trigonal WSc6Sb2 [P31m, #157] by vdW-DF-cx → calculated gap between filled and empty levels 0.000 eV
tetragonal Ni9TiSc2 [P4/mmm, #123] by DFT-r2SCAN → formation energy -0.40 eV per atom
LiAg2CuSi2S6 [Pc] by DFT-HSE06 → net magnetic moment 0.00 μB per atom
monoclinic PdMn2Te4 [C2/m, #12] by DFT-r2SCAN → electrons per atom (filled shells, Te 5p) 4.5, band centre from the Fermi level (filled shells, Te 5p) -3.20 eV
triclinic C12H10N2S6 [P-1, #2] by r2SCAN+rVV10 shifted to the HSE06 gap → refractive index at long wavelengths 2.02, electronic permittivity 4.08, refractive index at 589 nm 2.02, birefringence at long wavelengths 0.455, birefringence at 589 nm 0.637, onset of direct absorption at 1 per μm 1.39 eV
MoPt6Zn [P4/mmm] by DFT-r2SCAN → resistivity times mean free path along worst axis 36.2 ×10⁻¹⁶ Ω m²
BiNbO4 [C2/c] by DFT-r2SCAN → electron mass (along c) 0.61 m_e, electron mass (normal to the bc plane) 2.3 m_e, electron mass (along b) 14 m_e
zinc blende boron nitride, +2% biaxial strain in the (111) plane by PET-OMat-S (machine-learned potential) → energy relative to the unstrained cell 14.08 meV/atom, mean in-plane stress, positive in tension 18.31 GPa
half-Heusler MgNiBi [F-43m] by DFT-r2SCAN → highest phonon frequency 234 cm-1, mean phonon frequency 152 cm-1, Debye temperature of the mean phonon frequency 291 K, widest phonon gap 50 cm-1, zero point energy 28.2 meV/atom, isochoric specific heat at 298 K 0.243 J/(g K)
Fm-3m TiC(100) on P3221 CaIr2P2(10-10) by r2SCAN+rVV10 with HSE06 band edges (remark: this method failed a lab check: a barrier's change between two metals on one substrate) → electron barrier 0.525 eV, hole barrier 0.146 eV
monoclinic EuSb2F12 [C2, #5] by DFT-HSE06 → calculated layer band gap 1.66 eV
amorphous Hf51Si38Al11 oxide by r2SCAN+rVV10 (remark: a learned potential made the glass) → Cahill-Pohl minimum thermal conductivity at 300 K 0.91 W/(m K), Cahill-Pohl minimum thermal conductivity at high temperature 1.0 W/(m K), longitudinal speed of sound 4.69 km/s, transverse speed of sound 2.58 km/s
tetragonal AlPd4Sr4 [P4_2/n, #86] by DFT-r2SCAN → volume 27.1 Å³ per atom
monoclinic C6H6Cl5NZr [P2_1/c, #14] by r2SCAN+rVV10 → field gradient Vzz (N) -5.78 ×10²¹ V/m², field gradient's asymmetry (N) 0.35, quadrupole coupling size (N) 2.85 MHz, highest NQR line (N) 2.39 MHz, field gradient Vzz (Zr) 3.88 ×10²¹ V/m², field gradient's asymmetry (Zr) 0.82
monoclinic PdSO3 (palladium sulfite) [C2/m, #12] by r2SCAN+rVV10 → nearest neighbours (S–O) 1.51 Å, nearest neighbours (Pd–O) 2.03 Å
rhombohedral Pd3Ni2 [R-3m, #166] by DFT-r2SCAN → shear modulus 74 GPa, Young's modulus 195 GPa
Na2AgF4 [P21/c] by DFT-r2SCAN → calculated least direct gap 1.40 eV
trigonal RhNaKF6 [P312, #149] by DFT-r2SCAN → Curie Weiss temperature -1.6 K
tetragonal Au2Sr4BaO8 [I4/mmm, #139] by DFT-r2SCAN → elastic constant (C11) 163 GPa, elastic constant (C12) 125 GPa, elastic constant (C13) 37.4 GPa, elastic constant (C33) 181 GPa, elastic constant (C44) 24.4 GPa, elastic constant (C66) 76.0 GPa
amorphous Si32.5B1.7O62.5N3.3 by r2SCAN+rVV10 (remark: a learned potential made the glass; the cells have voids) → mean Born charge (B) 2.21 e, mean Born charge (N) -1.85 e, mean Born charge (O) -1.61 e, mean Born charge (Si) 3.18 e
trigonal Mo2ScRbO8 [P-3m1, #164] by r2SCAN+rVV10 → formation energy -2.59 eV per atom
KCaHgCl5 [C2/c] by r2SCAN+rVV10 → mean Bader basin volume (K) 22.6 Å³, mean Bader basin volume (Ca) 13.1 Å³, mean Bader basin volume (Hg) 25.1 Å³, mean Bader basin volume (Cl) 34.8 Å³
rhombohedral PdZnF6 [R-3, #148], substitutional Tb on the Pd site by r2SCAN with HSE06 band edges (remark: further charges may be stable) → emission width at 300 K (electron capture at charge 0) 0.62 eV
tetragonal Mg4SbBr5 [I4_1/amd, #141] by r2SCAN+rVV10 → net magnetic moment 0.00 μB per atom